Simulation summary

Q: What does DFT (r2SCAN) give for ZrTa(PO4)3 in R3c?
A: The largest longitudinal piezoelectric stress constant is 0.06 C m⁻², the largest longitudinal piezoelectric charge coefficient is 1.4 pC/N, the highest shear-mode piezoelectric charge coefficient is 1.9 pC/N, the absolute value of the hydrostatic piezoelectric charge coefficient is 0.0 pC/N, the piezoelectric voltage constant g_33 maximized over crystal orientation is 17.7 mV m/N and the max. coupling kt² is 0.0 %.

Task: estimate the r2SCAN+rVV10 and r2SCAN result for Se2O2F2 in C2.
Answer: largest longitudinal piezoelectric stress constant 1.67 C m⁻², largest longitudinal piezoelectric charge coefficient 42.5 pC/N, highest shear-mode piezoelectric charge coefficient 58.6 pC/N, absolute value of the hydrostatic piezoelectric charge coefficient 56.6 pC/N, piezoelectric voltage constant g_33 maximized over crystal orientation 258 mV m/N and max. coupling kt² 41.1 %

Task: estimate the DFT (r2SCAN) result for TiSnO₄ in #8.
Answer: largest longitudinal piezoelectric stress constant 1.74 C m⁻², largest longitudinal piezoelectric charge coefficient 5.2 pC/N, highest shear-mode piezoelectric charge coefficient 5.8 pC/N, absolute value of the hydrostatic piezoelectric charge coefficient 4.3 pC/N, piezoelectric voltage constant g_33 maximized over crystal orientation 29.1 mV m/N and max. coupling kt² 5.3 %

Task: estimate the r2SCAN+U and HSE06 result for LaCoIrO₆ in #149.
Answer: largest longitudinal piezoelectric stress constant 0.08 C m⁻², largest longitudinal piezoelectric charge coefficient 2.7 pC/N, highest shear-mode piezoelectric charge coefficient 11.4 pC/N, absolute value of the hydrostatic piezoelectric charge coefficient 0.0 pC/N, piezoelectric voltage constant g_33 maximized over crystal orientation 16.6 mV m/N and max. coupling kt² 0.0 %

Q: What does DFT (r2SCAN) give for CsH2F3 in P212121?
A: The largest longitudinal piezoelectric stress constant is 0.00 C m⁻², the largest longitudinal piezoelectric charge coefficient is 0.3 pC/N, the highest shear-mode piezoelectric charge coefficient is 6.5 pC/N, the absolute value of the hydrostatic piezoelectric charge coefficient is 0.0 pC/N, the max. coupling kt² is 0.0 % and the max. thickness-shear k² is 0.1 %.

Q: What does DFT (r2SCAN) give for ZnInGaSe2S2 in P1?
A: The largest longitudinal piezoelectric stress constant is 0.26 C m⁻², the largest longitudinal piezoelectric charge coefficient is 4.0 pC/N, the highest shear-mode piezoelectric charge coefficient is 7.7 pC/N, the absolute value of the hydrostatic piezoelectric charge coefficient is 0.5 pC/N, the piezoelectric voltage constant g_33 maximized over crystal orientation is 47.4 mV m/N and the max. coupling kt² is 0.9 %.

Q: What does DFT (r2SCAN) give for BeZnSi₂P₄ in #82?
A: The largest longitudinal piezoelectric stress constant is 0.13 C m⁻², the largest longitudinal piezoelectric charge coefficient is 0.8 pC/N, the highest shear-mode piezoelectric charge coefficient is 1.4 pC/N, the absolute value of the hydrostatic piezoelectric charge coefficient is 0.0 pC/N, the piezoelectric voltage constant g_33 maximized over crystal orientation is 8.2 mV m/N and the max. coupling kt² is 0.1 %.

Q: What does r2SCAN+rVV10 and r2SCAN give for ordered MgTe₀.₈S₀.₂ in #119?
A: The largest longitudinal piezoelectric stress constant is 0.22 C m⁻², the largest longitudinal piezoelectric charge coefficient is 5.6 pC/N, the highest shear-mode piezoelectric charge coefficient is 10.7 pC/N, the absolute value of the hydrostatic piezoelectric charge coefficient is 0.0 pC/N, the piezoelectric voltage constant g_33 maximized over crystal orientation is 85.3 mV m/N and the max. coupling kt² is 1.1 %.

Q: What does DFT (r2SCAN) give for CaB3O5(OH) in Pna21?
A: The largest longitudinal piezoelectric stress constant is 0.84 C m⁻², the largest longitudinal piezoelectric charge coefficient is 4.9 pC/N, the highest shear-mode piezoelectric charge coefficient is 5.6 pC/N, the absolute value of the hydrostatic piezoelectric charge coefficient is 3.3 pC/N, the piezoelectric voltage constant g_33 maximized over crystal orientation is 66.2 mV m/N and the max. coupling kt² is 5.0 %.

Task: estimate the r2SCAN+rVV10 and r2SCAN result for Ag₂GeTe₂S in #36.
Answer: largest longitudinal piezoelectric stress constant 0.38 C m⁻², largest longitudinal piezoelectric charge coefficient 6.0 pC/N, highest shear-mode piezoelectric charge coefficient 10.4 pC/N, absolute value of the hydrostatic piezoelectric charge coefficient 4.3 pC/N, piezoelectric voltage constant g_33 maximized over crystal orientation 38.7 mV m/N and max. coupling kt² 1.2 %

Task: estimate the DFT (r2SCAN) result for LuInO₃ in #185.
Answer: largest longitudinal piezoelectric stress constant 0.09 C m⁻², largest longitudinal piezoelectric charge coefficient 0.2 pC/N, highest shear-mode piezoelectric charge coefficient 0.2 pC/N, absolute value of the hydrostatic piezoelectric charge coefficient 0.4 pC/N, piezoelectric voltage constant g_33 maximized over crystal orientation 2.1 mV m/N and max. coupling kt² 0.0 %

Q: What does DFT (r2SCAN) give for AgZn₂InS₄ in #121?
A: The largest longitudinal piezoelectric stress constant is 0.22 C m⁻², the largest longitudinal piezoelectric charge coefficient is 3.4 pC/N, the highest shear-mode piezoelectric charge coefficient is 6.4 pC/N, the absolute value of the hydrostatic piezoelectric charge coefficient is 0.0 pC/N, the piezoelectric voltage constant g_33 maximized over crystal orientation is 41.8 mV m/N and the max. coupling kt² is 0.5 %.

Task: estimate the DFT (r2SCAN) result for DyAl3(BO3)4 in R32.
Answer: largest longitudinal piezoelectric stress constant 0.95 C m⁻², largest longitudinal piezoelectric charge coefficient 5.7 pC/N, highest shear-mode piezoelectric charge coefficient 12.8 pC/N, absolute value of the hydrostatic piezoelectric charge coefficient 0.0 pC/N, piezoelectric voltage constant g_33 maximized over crystal orientation 57.2 mV m/N and max. coupling kt² 2.5 %

Task: estimate the DFT (r2SCAN) result for ZnO in #156.
Answer: largest longitudinal piezoelectric stress constant 1.17 C m⁻², largest longitudinal piezoelectric charge coefficient 10.0 pC/N, highest shear-mode piezoelectric charge coefficient 14.6 pC/N, absolute value of the hydrostatic piezoelectric charge coefficient 0.0 pC/N, piezoelectric voltage constant g_33 maximized over crystal orientation 98.1 mV m/N and max. coupling kt² 6.7 %

Task: estimate the r2SCAN+rVV10 and r2SCAN result for chalcopyrite CdSiSb₂.
Answer: largest longitudinal piezoelectric stress constant 0.03 C m⁻², largest longitudinal piezoelectric charge coefficient 0.4 pC/N, highest shear-mode piezoelectric charge coefficient 3.9 pC/N, absolute value of the hydrostatic piezoelectric charge coefficient 0.0 pC/N, piezoelectric voltage constant g_33 maximized over crystal orientation 2.7 mV m/N and max. coupling kt² 0.0 %

Q: What does DFT (r2SCAN) give for ordered Mg₀.₅Cd₀.₅S in #8?
A: The largest longitudinal piezoelectric stress constant is 0.35 C m⁻², the largest longitudinal piezoelectric charge coefficient is 6.2 pC/N, the highest shear-mode piezoelectric charge coefficient is 11.2 pC/N, the absolute value of the hydrostatic piezoelectric charge coefficient is 0.0 pC/N, the piezoelectric voltage constant g_33 maximized over crystal orientation is 90.1 mV m/N and the max. coupling kt² is 1.9 %.

Q: What does r2SCAN+rVV10 and PBEsol+U give for Zn₄MnTe₅ in #8?
A: The largest longitudinal piezoelectric stress constant is 0.05 C m⁻², the largest longitudinal piezoelectric charge coefficient is 0.8 pC/N, the highest shear-mode piezoelectric charge coefficient is 1.8 pC/N, the absolute value of the hydrostatic piezoelectric charge coefficient is 0.1 pC/N, the piezoelectric voltage constant g_33 maximized over crystal orientation is 8.5 mV m/N and the max. coupling kt² is 0.0 %.

Task: estimate the r2SCAN+rVV10 and r2SCAN result for BiO(IO3) in Pca21.
Answer: largest longitudinal piezoelectric stress constant 2.65 C m⁻², largest longitudinal piezoelectric charge coefficient 21.3 pC/N, highest shear-mode piezoelectric charge coefficient 33.2 pC/N, absolute value of the hydrostatic piezoelectric charge coefficient 23.3 pC/N, piezoelectric voltage constant g_33 maximized over crystal orientation 60.2 mV m/N and max. coupling kt² 14.1 %

Task: estimate the DFT (r2SCAN) result for Nd₃AgSiS₇ in #173.
Answer: largest longitudinal piezoelectric stress constant 0.56 C m⁻², largest longitudinal piezoelectric charge coefficient 8.5 pC/N, highest shear-mode piezoelectric charge coefficient 12.1 pC/N, absolute value of the hydrostatic piezoelectric charge coefficient 1.4 pC/N, piezoelectric voltage constant g_33 maximized over crystal orientation 59.9 mV m/N and max. coupling kt² 1.9 %